DFT results

According to r2SCAN+rVV10 with HSE06 band edges, Eu_Bi in Ba2BiInS5 (space group Cmc21) has a 300 K emission peak width (FWHM) for capture of a VBM hole by the -1 charge state of 0.31 eV.
According to DFT-PBEsol, TaFe2Ni2Zn (space group P-4m2) ((2,2) superlattice) has a theoretical band-gap energy of 0.00 eV.
At the DFT (r2SCAN) level, Ti3NbSn2C2 (space group P3m1) shows a 5p orbital population per Sn atom (occupied states) of 2.8, a Sn 5p-band center vs. EF (occupied states) of -3.72 eV, a 2p orbital population per C atom (occupied states) of 3.3 and a C 2p-band center vs. EF (occupied states) of -4.00 eV.
According to r2SCAN+rVV10 with HSE06 band edges, I4/mmm Dy2O2Te(102) on Pnma Ca2Si(001) (remark: 4f levels left out) has a valence band step from the substrate to the film of -1.59 eV and a conduction band step from the substrate to the film of -0.595 eV.